Calculated properties

Q: What does PBEsol+DMFT give for PtPd2Cu6 (C2/m, #12)?
A: The electronic specific heat coefficient is 6.516 mJ/(mol K²).